monoclinic C₁₇H₁₇O₅P in P2₁, missing hydrogen atom (v(H)), Wyckoff position 2a at (0.45, 0.4, 0.39), chemical potentials set by the host's decomposition phases by r2SCAN+rVV10 with HSE06 band edges (remark: further charges may be stable) -> formation energy in the +1 charge state with the Fermi level at the valence band maximum 2.55 eV, formation energy in the 0 charge state with the Fermi level at the valence band maximum 2.30 eV
Ca4Au3In in Pmm2 by r²SCAN -> total DOS at the Fermi energy calculated with SOC 0.57 per eV per atom
tetragonal CdBe₄Te₅ in P4̄m2 by r²SCAN -> r2SCAN-calculated ε_inf 7.13
hexagonal La₅CrPb₃ in P6̄2m by r²SCAN -> chromium electric field gradient (Vzz) -1.81 ×10²¹ V/m², Cr-site field-gradient asymmetry parameter 0.00, absolute value of the nuclear quadrupole coupling constant of chromium 6.57 MHz, highest zero-field quadrupole resonance frequency of the Cr nuclei 3.29 MHz
tetragonal MoCo₂Pt in I4̄m2 by r2SCAN with spin–orbit coupling -> magnetization due to electron spin 0.61 T
monoclinic Ru₈CuAl in P2/m by r²SCAN -> net magnetic moment μ 0.00 μB per atom
monoclinic Ca₂Au₇Sn₂ in C2/m by r²SCAN -> bulk resistivity times mean free path along the axis where the product is largest 20.4 ×10⁻¹⁶ Ω m²
cubic MgZnIn in F4̄3m by r²SCAN -> bulk modulus 54 GPa
orthorhombic CsBe₄(BO₃)₃ in Pnma by r²SCAN -> mass-specific isochoric heat capacity at 298 K 0.663 kJ/(kg K)
Sr2HfO4 in P42/ncm by r²SCAN -> electron effective mass mn* (density of states) 0.87 m0, effective DOS Nc (T = 300 K) 2e+19 per cm³, energy distance from the lowest conduction band to the next 0.00 eV, effective mass of a hole (m*h) 5.5 m0, hole DOS mass mdh 12 m0, hole effective density of states (Nv) at 300 K 1.1e+21 per cm³
monoclinic Ba₂As₃O₆Br in P2₁/m by r²SCAN -> mh* (16° from c) 1.2 m0, hole effective mass at 16° from the a* axis 4.0 m0, mh* along b 11 m0
Ba2RuIrGe2 in P-4m2 by r2SCAN+rVV10 -> volume 25.7 Å3/atom
YPt2Si in Pnma by r²SCAN -> number of electrons in occupied 4d states per Y atom 2.1, mean energy of the filled yttrium 4d states measured from the Fermi level -3.25 eV, number of electrons in occupied 5d states per Pt atom 9.0, mean energy of the filled platinum 5d states measured from the Fermi level -3.91 eV, number of electrons in occupied 3p states per Si atom 2.9, mean energy of the filled silicon 3p states measured from the Fermi level -4.42 eV
Ba2WMoO8 in I-4, at 300 K by r²SCAN -> phonon frequency below which 50% of the heat is carried for a grain size of 100 nm 50 cm⁻¹, phonon frequency below which 90% of the heat is carried for a grain size of 100 nm 188 cm⁻¹
tetragonal PbZnSn₂Sb₄ in I4̄, at 4.5 gigapascals by PBEsol -> lowest zone-center optical phonon frequency (negative if imaginary) -31.69 cm⁻¹
monoclinic ZnSiAsP in Cc by r²SCAN -> ε_inf 10.2, ε_ionic 1.70, refr. index 3.20, birefringence 0.026, optical reflectivity at photon energies below Eg 0.274, electronic polarisability 14.5 Å³ per formula unit